DFT results

With r2SCAN with HSE06 band edges, we obtain for O vacancy in GaNbO4 [C2/m] (site 4i at 0.14 0 0.02, in the growth that favours it most) a defect formation energy of the +2 charge state for E_F at the valence band edge of -4.93 eV, a defect formation energy of the +1 charge state for E_F at the valence band edge of -1.11 eV, a defect formation energy of the 0 charge state for E_F at the valence band edge of 1.87 eV, a defect formation energy of the -1 charge state for E_F at the valence band edge of 5.95 eV and a defect formation energy of the -2 charge state for E_F at the valence band edge of 11.22 eV.